Ti3Co (space group No. 223)
functional: PBE
cell volume: 119.0 Å³
number of atoms in the cell: 8

NaLuSe2 (space group No. 166)
functional: PBEsol
cell volume (hexagonal axes): 288.6 Å³
number of formula units Z: 3

CuO (space group P42/mmc)
functional: PBEsol
cell volume: 42.66 Å³
number of atoms in the cell: 4

Al2PAs (space group No. 115)
functional: GFN1-xTB (tight binding)
cell volume: 85.80 Å³
number of formula units Z: 1

NiCu2 (space group No. 225)
functional: PET-OMat-S (machine-learned potential)
cell volume (12 atoms): 163.0 Å³

In4BNP4 (space group No. 8)
functional: HSE06
cell volume: 403.1 Å³
number of atoms in the cell: 20
volume per atom: 20.15 Å³

CH2As4 (space group No. 1)
functional: HSE06+D3
cell volume (7 atoms): 140.0 Å³
volume per atom: 19.99 Å³

InScGaN3 (space group No. 8)
functional: MACE-MPA-0 (machine-learned potential)
cell volume (24 atoms): 337.5 Å³

half-Heusler ScAuSn (space group F-43m)
functional: r²SCAN
cell volume (Z = 4): 270.1 Å³

Tl2PoTe3 (space group C2/m)
functional: r²SCAN
cell volume (Z = 4): 868.6 Å³

TiO2 (space group P6222)
functional: SevenNet-0 (machine-learned potential)
cell volume (Z = 3): 181.2 Å³

KSmTe2 (space group No. 166)
functional: SevenNet-l3i5 (machine-learned potential)
cell volume (hexagonal axes): 449.4 Å³
number of formula units Z: 3
volume per atom: 37.45 Å³